Simulation summary

formula & symmetry & case & method & remark & result \\
\hline
wurtzite GaN & P6$_{3}$mc, hexagonal & complex of substitutional B on the Ga site and substitutional B on the Ga site & DFT-HSE06 & - & binding energy (positive if they attract) (Fermi level at the valence band's top) 0.57 eV; binding energy (positive if they attract) (Fermi level at mid-gap) -0.26 eV; binding energy (positive if they attract) (Fermi level at the conduction band's bottom) -0.26 eV; binding energy (positive if they attract) (between neutral defects) -0.26 eV \\
CuAuIn2S4 & Fmm2 & S vacancy, site 8c at 0 0.25 0.1, in the growth that favours it most & r2SCAN with HSE06 band edges & further charges may be stable & formation energy with Fermi level in mid gap 1.71 eV \\
cubic HfMo & Pm$\bar{3}$m, cubic & (3 1 0) slab & DFT-r2SCAN & - & work function 3.64 eV \\
orthorhombic Fe$_{5}$Pt$_{6}$Al & Cmmm, orthorhombic & (1 3 1) slab & DFT-r2SCAN & - & surface energy 2.09 J/m² \\
WNi2Si3 & Pmc21 & - & DFT-r2SCAN & - & mean Bader basin volume (W) 15.4 Å³; mean Bader basin volume (Ni) 12.2 Å³; mean Bader basin volume (Si) 12.3 Å³ \\
Cs3RbCaCr3Br6Cl6 & R-3 & - & r2SCAN+rVV10 & - & bulk modulus 33 GPa \\
CdInAlSe4 & I-4 & - & DFT-r2SCAN & - & theoretical band gap 1.92 eV \\
hexagonal Sr$_{3}$AlPO$_{3}$ & P6$_{3}$/mmc, hexagonal & - & DFT-HSE06 & - & theoretical smallest direct gap 1.660 eV \\
Ni3Cu7 & C2/m & - & DFT-r2SCAN & - & elastic constant (C46) 11.5 GPa \\
ScZn17Al & R3m & - & DFT-r2SCAN & - & nearest neighbours (Zn–Zn) 2.48 Å; nearest neighbours (Zn–Al) 2.71 Å; nearest neighbours (Sc–Zn) 3.03 Å \\
orthorhombic KBaCu$_{2}$Ti$_{2}$S$_{6}$ & Amm2, orthorhombic & double counting: fixed, bands: r2scan, kelvin: 600 & r2SCAN+DMFT at 600 K with a fixed double counting, paramagnetic & - & paramagnet's gap by DMFT 0.0 eV; paramagnet's largest lasting local moment along one axis by DMFT 0.41 μB; largest instantaneous local moment along one axis by DMFT 1.48 μB \\
tetragonal VCrCo$_{2}$ & P4/mmm, tetragonal & - & r2SCAN + SOC & - & orbital moments (spins along c, V) -0.006 μB; orbital moments (spins along c, Co) 0.038 μB; orbital moments (spins along a, V) -0.008 μB; orbital moments (spins along a, Co) 0.038 μB \\